DFT results

crystal	space group	system	expt.	theory	remark	result
Hf3CdB4	P-6m2	-	-	r2SCAN, harmonic	-	ratio of the lowest phonon gap's upper edge to its lower (1 if there is no gap) by r2SCAN 2.22; zero-point energy by r2SCAN 70.7 meV per atom; vibrational entropy at 298 K by r2SCAN 170.4 J/(mol K)
LuTi2N	Cmmm	-	-	r2SCAN, harmonic, at constant volume	-	harmonic heat capacity at 298 K by r2SCAN 84.8 J/(mol K)
Sc4Sb3	C2/m	-	-	r2SCAN	-	energy above hull 11 meV/atom; cohesive energy 4.42 eV/atom; states at Fermi level 0.60 per eV per atom; unenhanced Sommerfeld coefficient 9.94 mJ/(mol K²); density 5.17 g/cm³; formation energy with spin-orbit coupling -1.025 eV/atom
La4SnSiTe2	P2/m	-	-	r2SCAN+rVV10	-	energy above hull 37 meV/atom; cohesive energy 5.16 eV/atom; states at Fermi level 0.13 per eV per atom; unenhanced Sommerfeld coefficient 2.48 mJ/(mol K²); density 5.89 g/cm³; formation energy with spin-orbit coupling -1.381 eV/atom
BaRuPF	P4/nmm	+2% uniaxial strain along [100]	-	PBEsol+DMFT	-	electronic heat capacity coefficient γ 3.708 mJ/(mol K²)
NiO	P4_2/mmc	-	NiO (Fm-3m): linear thermal expansion coefficient = 14 10⁻⁶/K, standard entropy = 9.1 cal/(mol K) (298 K, nonstoichiometric compound); NiO (trigonal, R-3m): Grüneisen parameter = 1.391 (single crystal, 296 K, ultrasonic pulse); NiO (α): heat capacity = 44.32 J/(mol K) (298.15 K)	PET-OMAD-S (machine-learned potential)	-	mean linear thermal expansion coefficient at 300 K 6.444 10⁻⁶/K; mean Grüneisen parameter at 300 K 1.178; heat capacity at constant pressure at 300 K 36.44 J/(mol K); entropy at 298.15 K 32.46 J/(mol K)
AgZnCr4Se8	F-43m	-	-	r2SCAN	-	vibrational entropy (50 K) 49 J/(mol K); vibrational entropy (100 K) 160 J/(mol K); vibrational entropy (200 K) 347 J/(mol K); vibrational entropy (298 K) 475 J/(mol K); vibrational entropy (600 K) 711 J/(mol K); vibrational entropy (1000 K) 888 J/(mol K)
cubic perovskite CsMgCl3	Pm-3m	-	-	PET-OMAD-S (machine-learned potential)	-	lowest optical phonon at the zone centre (negative if imaginary) 78.88 cm⁻¹; mean linear thermal expansion coefficient at 300 K 26.47 10⁻⁶/K; mean Grüneisen parameter at 300 K 1.776; heat capacity at constant pressure at 300 K 124.05 J/(mol K); entropy at 298.15 K 194.55 J/(mol K)
MoF5	Pbcm	-	-	r2SCAN+U+rVV10	-	isochoric heat capacity (50 K) 36.0 J/(mol K); isochoric heat capacity (100 K) 69.0 J/(mol K); isochoric heat capacity (200 K) 102.0 J/(mol K); isochoric heat capacity (298 K) 119.4 J/(mol K); isochoric heat capacity (600 K) 139.8 J/(mol K); isochoric heat capacity (1000 K) 145.8 J/(mol K)
Cr3Pd12Ag	P4/mmm	-	-	r2SCAN	-	energy above hull 4 meV/atom; cohesive energy 4.04 eV/atom; states at Fermi level 1.36 per eV per atom; unenhanced Sommerfeld coefficient 51.5 mJ/(mol K²); density 10.72 g/cm³
amorphous In73Si27 oxide	-	-	-	r2SCAN+rVV10	a learned potential made the glass	vibrational entropy at 300 K 2.41 k_B per atom; zero-point energy 73.2 meV/atom
amorphous lanthanum zirconium oxynitride (Zr/(La+Zr) = 0.5, N/(N+O) = 0.25)	-	-	-	r2SCAN+rVV10	a learned potential made the glass	vibrational entropy at 300 K 2.77 k_B per atom; zero-point energy 58.1 meV/atom
MgHgSe2	P2_1/m	-	-	r2SCAN+rVV10	-	isochoric heat capacity (50 K) 41.6 J/(mol K); isochoric heat capacity (100 K) 71.2 J/(mol K); isochoric heat capacity (200 K) 90.4 J/(mol K); isochoric heat capacity (298 K) 95.2 J/(mol K); isochoric heat capacity (600 K) 98.8 J/(mol K); isochoric heat capacity (1000 K) 99.2 J/(mol K)
HfAuZn3	Pnma	-	-	r2SCAN	-	energy above hull 80 meV/atom; cohesive energy 3.07 eV/atom; states at Fermi level 0.38 per eV per atom; unenhanced Sommerfeld coefficient 4.45 mJ/(mol K²); density 11.37 g/cm³; formation energy with spin-orbit coupling -0.239 eV/atom
Nd3Sb5O12	I-43m	-	-	r2SCAN	-	isochoric heat capacity (50 K) 92 J/(mol K); isochoric heat capacity (100 K) 206 J/(mol K); isochoric heat capacity (200 K) 342 J/(mol K); isochoric heat capacity (298 K) 406 J/(mol K); isochoric heat capacity (600 K) 470 J/(mol K); isochoric heat capacity (1000 K) 488 J/(mol K)
cubic SrNbO3	-	-0.8% biaxial strain in the (111) plane	-	PBEsol+DMFT	-	electronic heat capacity coefficient γ 4.130 mJ/(mol K²)
MnNi2ZnN	P4/mmm	-	-	r2SCAN	-	energy above hull 82 meV/atom; cohesive energy 4.02 eV/atom; states at Fermi level 0.44 per eV per atom; unenhanced Sommerfeld coefficient 5.25 mJ/(mol K²); density 7.63 g/cm³
IrCo2Cu2Al	Imm2	-	-	PBEsol+DMFT	-	electronic heat capacity coefficient γ 72.00 mJ/(mol K²)
NiRh	C2	-	-	r2SCAN	-	energy above hull 27 meV/atom; cohesive energy 5.02 eV/atom; states at Fermi level 1.04 per eV per atom; unenhanced Sommerfeld coefficient 4.90 mJ/(mol K²); density 10.81 g/cm³
CoAlGe	P4/nmm	-	-	PBEsol+DMFT	-	electronic heat capacity coefficient γ 5.172 mJ/(mol K²)
Zn4InSe5	R3m	-	-	r2SCAN+rVV10	-	energy above hull 109 meV/atom; cohesive energy 2.97 eV/atom; states at Fermi level 0.10 per eV per atom; unenhanced Sommerfeld coefficient 2.3 mJ/(mol K²); density 5.28 g/cm³
Ni5Al	Cmmm	-	-	r2SCAN	-	energy above hull 17 meV/atom; cohesive energy 4.74 eV/atom; states at Fermi level 0.65 per eV per atom; unenhanced Sommerfeld coefficient 9.24 mJ/(mol K²); density 8.20 g/cm³
Cs3KCd2F9	P-3m1	-	-	r2SCAN	-	energy above hull 2 meV/atom; cohesive energy 3.48 eV/atom; states at Fermi level 0.27 per eV per atom; unenhanced Sommerfeld coefficient 9.6 mJ/(mol K²); density 4.81 g/cm³
YbU(BO3)2	R-3	-	-	r2SCAN+U	-	energy above hull 2 meV/atom; states at Fermi level 0.92 per eV per atom; unenhanced Sommerfeld coefficient 21.8 mJ/(mol K²); density 7.01 g/cm³